{"compound": "amorphous B40Mo10Ni50", "method": "r2SCAN", "remark": "a learned potential made the glass; this method failed its lab check", "thermal conductivity κ at 100 K [W m-1 K-1]": 1.93, "thermal conductivity κ at 150 K [W m-1 K-1]": 2.76, "thermal conductivity κ at 200 K [W m-1 K-1]": 3.51, "thermal conductivity κ at 250 K [W m-1 K-1]": 4.23, "thermal conductivity κ at 400 K [W m-1 K-1]": 6.34, "thermal conductivity κ at 500 K [W m-1 K-1]": 7.74}
{"compound": "Na2TlMnO4", "space_group": "P2/m", "method": "r2SCAN+U", "b-axis hole effective mass [m₀]": 0.74}
{"compound": "Ca2HfO4", "space_group": "Pbam", "system": "calcium interstitial, in the growth that favours it most", "method": "r2SCAN with HSE06 band edges", "remark": "further charges may be stable", "E_form at the VBM (q = +2) [eV]": -4.43, "E_form at the VBM (q = 0) [eV]": 5.33}
{"compound": "EuPdP", "space_group": "P63/mmc", "system": "(11-20) surface plane, 8.2 Å film", "method": "PBEsol", "magnetic moment per atom [Bohr magnetons per atom]": 2.15}
{"compound": "ThMgZn4", "space_group": "P6/mmm", "method": "r2SCAN", "mean atomic volume [Å³ per atom]": 19.0}
{"compound": "NaInSe2", "space_group": "R-3m", "system": "on the r2SCAN structure", "method": "TASK", "calculated smallest direct band-gap energy Eg,dir [eV]": 2.51}
{"compound": "BeCd3Se4", "space_group": "P-43m", "method": "r2SCAN", "mean atomic volume [Å³ per atom]": 25.5}
{"compound": "sudburyite (PdSb)", "space_group": "P63/mmc", "method": "PBEsol + spin-orbit coupling", "superconducting gap Δ [meV]": 0.13, "relative variation of the superconducting energy gap Δ [%]": 79, "London penetration length [nm]": 37, "superconducting coherence length [nm]": 890, "γ (with electron-phonon mass enhancement) [mJ/(K² mol of formula units)]": 3.2, "N_↑(EF) + N_↓(EF) [per eV per atom]": 0.44}
{"compound": "LiTlHg2S4", "space_group": "I-42m", "method": "HSE06", "calculated smallest direct band-gap energy Eg,dir [eV]": 1.33, "calculated band-gap energy (incl. SOC) [eV]": 1.32, "calculated min. direct gap (incl. SOC) [eV]": 1.32}
{"compound": "Ta3Al2C(110)/cubic CdS(110) interface", "method": "r2SCAN+rVV10 with HSE06 band edges", "remark": "this method failed a lab check: a barrier's change between two metals on one substrate", "n-type SBH [eV]": -0.11, "p-type SBH [eV]": 2.22}
{"compound": "YCoRh2B", "space_group": "P4/mmm", "method": "r2SCAN + spin-orbit coupling", "μ₀M_spin [T]": 0.17}
{"compound": "Ru4NiPdAl4", "space_group": "Amm2", "method": "PET-OMat-S (machine-learned potential)", "remark": "doubtful: the cell and its end members may not have kept one structure", "mixing enthalpy with respect to I4mm Ru2NiAl2 and I4mm Ru2PdAl2 [meV/atom]": 18.98}
{"compound": "Np2PON", "space_group": "P3m1", "method": "r2SCAN shifted to the HSE06 gap", "calculated offset of the absorption onset above the band gap [eV]": 0.21, "direct absorption onset at α = 10 μm⁻¹ [eV]": 1.81, "direct absorption coefficient at 589 nm [per μm]": 34, "η_max of an ideal 0.5 μm thick solar cell (direct transitions only) [%]": 26.2}
{"compound": "ZnSe(110)/InN(11-20) junction", "method": "r2SCAN+rVV10 with HSE06 band edges", "VBO (film relative to the substrate) [eV]": 0.445, "CBO (film relative to the substrate) [eV]": 2.10}
{"compound": "AgGa5Te8", "space_group": "C2", "system": "holes", "method": "r2SCAN + spin-orbit coupling", "remark": "The undoped crystal's own electrons and holes change the coefficient by 10 μV/K or more up to 10¹⁸ per cm³ at 300 K, up to 10¹⁹ at 600 K and up to 10²⁰ at 900 K, and the second set's often at heavier doping and lower temperature too. Those values, of which some even have their sign reversed, hang on the gap, and on giving electrons and holes the same relaxation time. r2SCAN usually makes a gap too narrow. HSE06 gives these bands a gap of 0.56 eV", "maximum power factor divided by relaxation time at 300 K [×10¹⁰ W/(m K² s)]": 6.6, "maximum power factor divided by relaxation time at 600 K [×10¹⁰ W/(m K² s)]": 18, "maximum power factor divided by relaxation time at 900 K [×10¹⁰ W/(m K² s)]": 25}
{"compound": "GeSbSe", "space_group": "C2/m", "method": "r2SCAN and r2SCAN+rVV10", "static k value": 15.0}